DFT results

We ran HSE06 on YTaGe (space group P4/nmm, #129) and found that its softest optical mode frequency at q = 0 (negative if unstable) is 114.2 cm^-1.
We ran HSE06 on K2InF5 (space group P4/mmm, #123) and found that its softest optical mode frequency at q = 0 (negative if unstable) is -76.18 cm^-1.
When SrCaRh4Sn4 (space group Cmmm, #65) (-1.5% uniaxial strain along [001]) is calculated with PET-OMAD-S (machine-learned potential), the softest optical mode frequency at q = 0 (negative if unstable) is 39.85 cm^-1.
We ran PBEsol on Al2PAs (space group P3m1, #156) (on the lattice of Ga2PAs) and found that its softest optical mode frequency at q = 0 (negative if unstable) is 46.19 cm^-1.
We ran HSE06 on CaCo2SiGa (space group I4mm, #107) and found that its softest optical mode frequency at q = 0 (negative if unstable) is 175.3 cm^-1.
We ran PBEsol on Ga2At3 (space group I41/amd, #141) (+1.5% biaxial strain in the (110) plane, other dimensions held) and found that its softest optical mode frequency at q = 0 (negative if unstable) is -28.26 cm^-1.
When Sr2SeTe (space group R-3m, #166) is calculated with PBEsol, the softest optical mode frequency at q = 0 (negative if unstable) is 97.52 cm^-1, the orientationally averaged electronic relative permittivity ε_r,∞ is 5.878, the average lattice thermal conductivity at 300 K is 6.657 W/(m·K), the phonon thermal conductivity κ_ph in the plane normal to c at 300 K is 6.342 W/(m·K), the c-axis κ_lat at 300 K is 7.289 W/(m·K) and the lattice thermal conductivity (κ_xx + κ_yy + κ_zz)/3 at 300 K with one isotope per element is 6.893 W/(m·K).
We ran MACE-MPA-0 (machine-learned potential) on MnFe2Ru (space group I4/mmm, #139) and found that its softest optical mode frequency at q = 0 (negative if unstable) is 142.2 cm^-1.
We ran HSE06 on CsZnTlCl4 (space group I4mm, #107) and found that its softest optical mode frequency at q = 0 (negative if unstable) is -34.79 cm^-1.
We ran MACE-MPA-0 (machine-learned potential) on Zr2PdAl3 (space group R-3m, #166) and found that its softest optical mode frequency at q = 0 (negative if unstable) is 97.08 cm^-1.
We ran PET-OMat-S (machine-learned potential) on Cr3N (space group P6322, #182) and found that its softest optical mode frequency at q = 0 (negative if unstable) is 123.8 cm^-1.
When GaBrI2 (space group P-1) is calculated with HSE06+D3, the softest optical mode frequency at q = 0 (negative if unstable) is 15.47 cm^-1.
When Cu3Ir4Sn2 (space group P-3m1, #164) (on the lattice of Cu3Ir4Ge2) is calculated with MACE-MPA-0 (machine-learned potential), the softest optical mode frequency at q = 0 (negative if unstable) is 69.71 cm^-1.
When ScIn2AlN4 (space group R3m, #160) is calculated with PBEsol, the softest optical mode frequency at q = 0 (negative if unstable) is 103.2 cm^-1.
We ran PET-OMAD-S (machine-learned potential) on Pt3Al (space group Pm-3m, #221) (-3.6% biaxial strain in the (001) plane) and found that its softest optical mode frequency at q = 0 (negative if unstable) is 101.0 cm^-1.
We ran PBEsol on RbAgSiH6 (space group P312, #149) and found that its softest optical mode frequency at q = 0 (negative if unstable) is -62.99 cm^-1.
We ran r2SCAN+D3(BJ) on AgHS (space group Aem2, #39) and found that its softest optical mode frequency at q = 0 (negative if unstable) is 48.61 cm^-1.
We ran PBEsol on HfZrO4 (space group P-4m2) (at 5 GPa) and found that its softest optical mode frequency at q = 0 (negative if unstable) is 121.2 cm^-1, its orientationally averaged electronic relative permittivity ε_r,∞ is 5.393, its average lattice thermal conductivity at 300 K is 5.962 W/(m·K), its phonon thermal conductivity κ_ph in the plane normal to c at 300 K is 6.577 W/(m·K), its c-axis κ_lat at 300 K is 4.732 W/(m·K) and its lattice thermal conductivity (κ_xx + κ_yy + κ_zz)/3 at 300 K with one isotope per element is 5.975 W/(m·K).
When Cd2I3Cl3 (space group C2, #5) (+3% biaxial strain in the (001) plane, other dimensions held) is calculated with PBEsol, the softest optical mode frequency at q = 0 (negative if unstable) is 18.32 cm^-1, the orientationally averaged electronic relative permittivity ε_r,∞ is 3.148 and the long-wavelength refractive index n_∞ averaged over polarisation directions is 1.774.
When InGaAl2N4 (space group C2/m, #12) (at 4 GPa) is calculated with PBE0, the softest optical mode frequency at q = 0 (negative if unstable) is 154.9 cm^-1.
When RuRh2Pt (space group I-4m2, #119) is calculated with SevenNet-0 (machine-learned potential), the softest optical mode frequency at q = 0 (negative if unstable) is -108.6 cm^-1.
When Mn2N (space group P63/mmc, #194) (at 2 GPa) is calculated with HSE06, the softest optical mode frequency at q = 0 (negative if unstable) is 170.2 cm^-1.
We ran r²SCAN on delafossite ScCuO2 (space group R-3m, #166) (-0.8% uniaxial strain along [1-100]) and found that its softest optical mode frequency at q = 0 (negative if unstable) is 137.9 cm^-1, its orientationally averaged electronic relative permittivity ε_r,∞ is 5.523 and its long-wavelength refractive index n_∞ averaged over polarisation directions is 2.350.
When HfZrS3Se (space group Pm, #6) (-1% uniaxial strain along [001]) is calculated with rVV10, the softest optical mode frequency at q = 0 (negative if unstable) is 60.27 cm^-1.
We ran MACE-MPA-0 (machine-learned potential) on Nd3SiN (space group Pm-3m, #221) and found that its softest optical mode frequency at q = 0 (negative if unstable) is 58.13 cm^-1.
We ran HSE06 on MgNi2Ga (space group P4/mmm, #123) and found that its softest optical mode frequency at q = 0 (negative if unstable) is 155.4 cm^-1.
We ran Stillinger-Weber (force field) on Cd5HgS2Te4 (space group P3m1) and found that its softest optical mode frequency at q = 0 (negative if unstable) is 26.45 cm^-1.
We ran rigid-ion Morse (force field) on Ti2GeO6 (space group P-31m) and found that its softest optical mode frequency at q = 0 (negative if unstable) is 172.1 cm^-1.
We ran PET-OMat-S (machine-learned potential) on Nb2PtNi (space group P4/mmm, #123) and found that its softest optical mode frequency at q = 0 (negative if unstable) is 113.0 cm^-1.
We ran PET-OMAD-S (machine-learned potential) on Mo2RhAl (space group P4/mmm, #123) and found that its softest optical mode frequency at q = 0 (negative if unstable) is 95.47 cm^-1.
When AgIn3P2Se2 (space group P-4m2, #115) is calculated with r²SCAN, the softest optical mode frequency at q = 0 (negative if unstable) is 28.19 cm^-1.
We ran PBEsol on RbNaAg2Se2 (space group P-3m1) and found that its softest optical mode frequency at q = 0 (negative if unstable) is 46.71 cm^-1.